Calculations on Zr6Pd7Al16 (Fm-3m) with r2SCAN yield an isochoric heat capacity (50 K) of 128 J/(mol K), an isochoric heat capacity (100 K) of 357 J/(mol K), an isochoric heat capacity (200 K) of 577 J/(mol K), an isochoric heat capacity (298 K) of 650 J/(mol K), an isochoric heat capacity (600 K) of 705 J/(mol K) and an isochoric heat capacity (1000 K) of 716 J/(mol K).
With r2SCAN, we obtain for NaCuMnSe2 (P3m1) an isochoric heat capacity (50 K) of 49.0 J/(mol K), an isochoric heat capacity (100 K) of 90.5 J/(mol K), an isochoric heat capacity (200 K) of 114.0 J/(mol K), an isochoric heat capacity (298 K) of 119.5 J/(mol K), an isochoric heat capacity (600 K) of 123.5 J/(mol K) and an isochoric heat capacity (1000 K) of 124.5 J/(mol K).